Calculated properties

We ran rVV10 on a 2D sheet of Sb₆Se₂Te₇ (Cm) (2-layer-thick film) and found that its cleaving energy is 0.4 J m-2. We ran HSE06+D3 on a sheet of Hf4ZrSe10 (C2/m) (2 layers) and found that its cleaving energy is 0.3 J m-2. We ran SevenNet-l3i5+D3(BJ) (machine-learned potential) on a 2D sheet of Sn₃PtS₈ (P2/m) (1-layer slab) and found that its cleaving energy is 0.4 J m-2. When a 2D sheet of BiSbSeTe₂ (R3m) (1-layer slab) is calculated with PET-OMat-S+D3(BJ) (machine-learned potential), the cleaving energy is 0.3 J m-2. When a 2D sheet of SbP (R3m) (2-layer-thick film) is calculated with PBEsol+D3(BJ), the cleaving energy is 1.4 J m-2. We ran rVV10 on a 2D sheet of FePb₂C₆N₆ (P3̄) (2-layer-thick film) and found that its cleaving energy is 0.9 J m-2. We ran rVV10 on a 2D sheet of NiTeS (P3m1) (2-layer-thick film) and found that its cleaving energy is 0.9 J m-2. We ran rev-vdW-DF2 on a 2D sheet of InBr₃ (C2/m) (2-layer-thick film) and found that its cleaving energy is 0.2 J m-2. When a 2D sheet of ZrSnS₄ (C2/c) (1-layer slab) is calculated with PET-OMat-S+D3(BJ) (machine-learned potential), the cleaving energy is 0.4 J m-2. We ran HSE06+D3 on a 2D sheet of Sn₂Mo₂S₅Se₃ (Cm) (2-layer-thick film) and found that its cleaving energy is 0.3 J m-2. When a 2D sheet of Sb₄S₂SeTe₃ (Cm) (2-layer-thick film) is calculated with r2SCAN+D3(BJ), the cleaving energy is 0.4 J m-2. When a 2D sheet of AuPS₂ (Pm) (2-layer-thick film) is calculated with DFT-LDA, the cleaving energy is 0.3 J m-2. When a 2D sheet of InGaSe₂ (Pmm2) (2-layer-thick film) is calculated with rVV10, the cleaving energy is 0.3 J m-2. We ran r2SCAN+D3(BJ) on a 2D sheet of Bi₃SbS₂Te₄ (Pm) (1-layer slab) and found that its cleaving energy is 0.3 J m-2. We ran DFT-LDA on a 2D sheet of Co₂NiTe₆ (P3̄1m) (1-layer slab) and found that its cleaving energy is 0.7 J m-2. When a 2D sheet of ZrSeTe (C2/m) (2-layer-thick film) is calculated with rev-vdW-DF2, the cleaving energy is 0.4 J m-2. When a sheet of Al2Te5 (C2/m) (3 layers) is calculated with rVV10, the cleaving energy is 0.4 J m-2. When a 2D sheet of MoSTe (Pmmn) (2-layer-thick film) is calculated with r2SCAN+D3(BJ), the cleaving energy is 0.4 J m-2. We ran PET-OMat-S+D3(BJ) (machine-learned potential) on a sheet of HfTeSe4 (C2/m) (3 layers) and found that its cleaving energy is 0.4 J m-2. We ran PET-MAD-S 1.6+D3(BJ) (machine-learned potential) on a sheet of ScSeCl (Pmmn) (3 layers) and found that its cleaving energy is 0.3 J m-2. When a 2D sheet of IrSF (P3m1) (4-layer-thick film) is calculated with r2SCAN+D3(BJ), the cleaving energy is 0.6 J m-2. When a 2D sheet of PtNb₂S₆ (C2/m) (2-layer-thick film) is calculated with r2SCAN+D3(BJ), the cleaving energy is 0.5 J m-2. We ran PET-OMat-S+D3(BJ) (machine-learned potential) on a sheet of 4H-AgI (P63mc) (2 layers) and found that its cleaving energy is 0.3 J m-2. We ran r2SCAN+D3(BJ) on a sheet of PtTeSe4 (P-1) (1 layer) and found that its cleaving energy is 0.4 J m-2.